Calculated properties

Within r2SCAN+rVV10, triclinic C9H19NO7 [P1] is found to have a ΔE(VB1–VB2) of 0.08 eV.
tetragonal ScRh3As [I4mm] was studied in r2SCAN meta-GGA, where its formation energy equals -0.7 eV/atom.
Within r2SCAN meta-GGA, tetragonal Cu2MgTiSe4 [I-42m] is found to have a wavenumber of the most intense infrared band of 265 cm^-1, an absolute infrared intensity of the most intense band of 905 km/mol, an IR intensity summed over all modes of 2115 km/mol and a highest infrared-active longitudinal optical mode frequency of 352 cm^-1.
an amorphous Tb0.6In0.4O1.5 gate dielectric on single-layer WSe2 was studied in r2SCAN meta-GGA (remark: a learned potential made the glass; this method failed its lab check), where its insulator density equals 7.404 g/cm3 and its high-frequency dielectric constant of the insulator equals 3.970.
monoclinic Cs2AuGaH6 [Cm] was studied in r2SCAN meta-GGA (remark: without LO-TO splitting), where its highest Γ-point phonon frequency equals 2083 cm^-1.
Within r2SCAN meta-GGA, CaMg3Cu2 [P6/mmm] is found to have a volume-normalised absorption cross-section of a small spherical particle in water over 400–700 nm of 28 μm²/μm³ and a volume-normalised absorption cross-section of a small spherical particle in water over 700–1350 nm of 2.1 μm²/μm³.
Within r2SCAN+U, triclinic Ni3Mo2O8(SeO3) [P-1] is found to have a formation energy of -1.6 eV/atom.
Within r2SCAN shifted to the HSE06 gap, monoclinic PuTiO5 [C2/m] is found to have a computed onset–gap separation (E_onset − E_gap) of 0.15 eV, a photon energy hν at the 10 per micron onset of direct absorption of 2.61 eV, an α_direct at λ = 589 nm of 0.00 per μm and an ideal solar cell efficiency for a 0.5 μm thick absorber with direct absorption only of 9.2 %.
Within r2SCAN meta-GGA, tetragonal Li2EuGeS4 [I-42m] is found to have a formation energy of -1.4 eV/atom.
Within r2SCANh, AgAuS [P21/m] (-2% biaxial strain in the (100) plane) is found to have a computed electronic band gap of 0.9 eV.
Within r2SCAN meta-GGA, tetragonal Zr2Pd3Au [P4mm] is found to have an interband imaginary permittivity ε″ at 3 eV of 15 and an interband imaginary permittivity ε″ at 5 eV of 12.
In2H2Te2SO11 [C2/c] was studied in r2SCAN+rVV10, where its ΔE(VB1–VB2) equals 0.00 eV.
Within WC, tetragonal ZrRhAuZn [I-4m2] (remark: doubtful: the average over energy may be far from the value at the Fermi level itself, and can even change the other way) is found to have a DOS near E_F (about ±0.2 eV) of 0.631 states/eV per atom.
rhombohedral Mn2O3 [R-3] was studied in r2SCAN+U, where its electron effective mass in the ab plane equals 1.8 m_0 and its electron effective mass m_e* along the c direction equals 1.5 m_0.
Within r2SCAN meta-GGA, monoclinic Nb3In6Si [Cm] is found to have a V/N of 23 A^3/atom.
triclinic Bi(N3)3(010) surface [P-1] was studied in the study of adsorption in HSE06 (starting from r2SCAN+rVV10's structures), where its ΔE_H* (HSE06) equals 0.61 eV.
Within HSE06 hybrid DFT, Li2InCrO4 [I-4m2] is found to have a computed direct gap E_g^dir of 4.32 eV.
Within r2SCAN+rVV10, K3NaMgCl6 [R-3c] is found to have a convex hull distance ΔE_hull of 0.0 meV atom⁻¹, a cohesive energy E_c of 3.51 eV/atom and a density ρ of 2.23 g/cm3.
LiCrGe2O6 [P21/c] was studied in vdW-DF3-opt2, where its formation energy equals -2.0 eV/atom.
Within r2SCAN+rVV10, hexagonal WSe2(0001) covered by cubic HfRu(110) (remark: this method failed a lab check: work of separation) is found to have an ideal work of separation of 1.16 J/m^2.
Within r2SCAN+rVV10, tetragonal Cs2SnI2Cl4 [I4/mmm] is found to have a convex hull distance ΔE_hull of 19 meV atom⁻¹, a cohesive energy E_c of 3.06 eV/atom, a density ρ of 4.14 g/cm3 and a formation enthalpy with spin-orbit coupling of -1.591 eV/atom.
Sc2InS4 [C2] was studied in r2SCAN meta-GGA, where its V/N equals 23 A^3/atom.
NaBiB2O5 [C2] was studied in r2SCAN meta-GGA, where its ΔE(VB1–VB2) equals 0.08 eV.
Within r2SCAN with spin–orbit coupling, holes in monoclinic Zn2Sn2Sb3P [C2] (remark: The undoped crystal's own electrons and holes change the coefficient by 10 μV/K or more up to 10¹⁹ per cm³ at 600 K and up to 10¹⁹ at 900 K, and the second set's often at heavier doping and lower temperature too. Those values, of which some even have their sign reversed, hang on the gap, and on giving electrons and holes the same relaxation time. r2SCAN usually makes a gap too narrow. HSE06 gives these bands a gap of 0.55 eV) is found to have a maximum PF/τ at 300 K of 4.9 ×10¹⁰ W/(m K² s), a maximum PF/τ at 600 K of 19 ×10¹⁰ W/(m K² s) and a maximum PF/τ at 900 K of 39 ×10¹⁰ W/(m K² s).
Within r2SCAN+U, delafossite AgCoO2 [R-3m] is found to have a principal component of the electric field gradient at the silver site of -16.3 ×10²¹ V/m², an asymmetry parameter of the electric field gradient at Ag of 0.00, a principal component of the electric field gradient at the cobalt site of -0.23 ×10²¹ V/m², an asymmetry parameter of the electric field gradient at Co of 0.00, a Co NQCC (absolute value) of 2.34 MHz and a highest ν_NQR(Co) of 0.501 MHz.
rhombohedral Ag3AsO4 [R3c] was studied in r2SCAN with spin–orbit coupling (remark: The undoped crystal's own electrons and holes change the coefficient by 10 μV/K or more up to 10¹⁸ per cm³ at 300 K, up to 10²⁰ at 600 K and up to 10²⁰ at 900 K, and the second set's often at heavier doping and lower temperature too. Those values, of which some even have their sign reversed, hang on the gap, and on giving electrons and holes the same relaxation time. r2SCAN usually makes a gap too narrow. HSE06 gives these bands a gap of 1.40 eV), where its intrinsic electron or hole concentration at 300 K equals 3.8e+16 cm^-3, its intrinsic electron or hole concentration at 600 K equals 4.1e+18 cm^-3 and its intrinsic electron or hole concentration at 900 K equals 2.4e+19 cm^-3.
Within r2SCAN+U, rhombohedral Ni2MnGeO6 [R3] (absolute temperature 600 K) is found to have an intragrain lattice thermal conductivity along a for a grain size of 100 nm of 5.5 W/(m·K), a κ_L along b in a single 100 nm grain of 5.5 W/(m·K) and a lattice thermal conductivity κ_L of an individual 100 nm crystallite along the c axis of 5.3 W/(m·K).
Within DFT (PBEsol), rhombohedral CsSbTe2 [R3m] is found to have an electron band mass of 0.14 m_0.
rhombohedral ZnCrF6 [R-3] (under uniaxial strain of -2.4% in the [0001] direction) was studied in DFT (PBEsol), where its lowest zone-centre optic mode frequency (negative when imaginary) equals 109.1 cm^-1.
Within r2SCAN meta-GGA, Ta5Se8 [C2/m] is found to have a Fermi-level DOS including spin-orbit effects of 0.23 per eV per atom.
tetragonal RhPdPtSb [P4/nmm] was studied in r2SCAN meta-GGA, where its principal component of the electric field gradient at the antimony site equals -0.72 ×10²¹ V/m², its asymmetry parameter of the electric field gradient at Sb equals 0.00, its Sb NQCC (absolute value) equals 9.48 MHz and its highest ν_NQR(Sb) equals 2.84 MHz.
cinnabar-type HgSe [P3221] was studied in Boltzmann transport with scattering in proportion to the density of states (r2SCAN's bands fitted to HSE06's, with spin-orbit coupling), where its Seebeck coefficient at 600 K and a hole concentration of 10²¹ cm⁻³ with a scattering rate proportional to the density of states equals 78 μV K⁻¹.